First-principles data

Q: What does r²SCAN+U+rVV10 give for TiMoBr2Cl4 (C2, no. 5)?
A: The volume of the conventional unit cell is 415.7 Å³, the number of formula units Z is 2 and the volume per atom is 25.98 Å³.

Task: estimate the r²SCAN+D3(BJ) result for SnBiSe3 (R-3, no. 148).
Answer: unit cell volume (hexagonal axes, Z = 6) 880.7 Å³

Task: estimate the optB88-vdW result for Sn2ZnSb2 (P3m1, no. 156).
Answer: unit cell volume (Z = 1) 149.9 Å³ and volume per atom 29.98 Å³

Q: What does r2SCAN give for CaBeSi (P-6m2, no. 187)?
A: The cell volume is 57.18 Å³ and the number of atoms in the cell is 3.

Task: estimate the PBE result for BiCuO2 (P2_1/m, no. 11).
Answer: volume of the conventional unit cell 136.4 Å³ and number of formula units Z 2

Q: What does r²SCAN+rVV10 give for KNaAl2Te4 (I-4, no. 82)?
A: The cell volume is 541.4 Å³ and the number of formula units Z is 2.

Q: What does r2SCAN give for LiSi6N4 (Cc, no. 9)?
A: The volume of the unit cell is 1151 Å³, the number of formula units Z is 8 and the volume per atom is 13.08 Å³.

Q: What does rVV10 give for Sc2SiGeSe6 (R3, no. 146)?
A: The cell volume (hexagonal axes, 30 atoms) is 756.1 Å³ and the volume per atom is 25.20 Å³.

Q: What does N12 give for NbIr (P4/mmm, no. 123)?
A: The unit-cell volume (2 atoms) is 31.27 Å³.

Q: What does r2SCAN give for K3ReN3 (Cmcm)?
A: The conventional cell volume (28 atoms) is 543.5 Å³ and the volume per atom is 19.41 Å³.

Task: estimate the PBEsol result for SnSi3O8 (P-4m2, no. 115).
Answer: volume of the unit cell 233.9 Å³ and number of formula units Z 1

Q: What does r²SCAN+rVV10 give for C4H6ClNO6S2 (P2_12_12_1, no. 19)?
A: The unit-cell volume is 916.0 Å³, the number of atoms in the cell is 80 and the volume per atom is 11.45 Å³.